ZrHg₂In [P4/mmm] was studied in r2SCAN, where its zirconium 4d occupation number per atom equals 3.5, its occupied Zr 4d band center relative to the Fermi level equals -1.72 eV, its mercury 5d occupation number per atom equals 9.9, its occupied Hg 5d band center relative to the Fermi level equals -7.75 eV, its indium 5s occupation number per atom equals 1.4 and its occupied In 5s band center relative to the Fermi level equals -5.84 eV.
Holes in 2H-silver indium oxide was studied in HSE06+SOC, where its S at carrier concentration 1e+18 cm⁻³ and T = 900 K equals 846 μV/K, its S at carrier concentration 1e+19 cm⁻³ and T = 900 K equals 649 μV/K, its S at carrier concentration 1e+20 cm⁻³ and T = 900 K equals 450 μV/K and its S at carrier concentration 1e+21 cm⁻³ and T = 900 K equals 249 μV/K.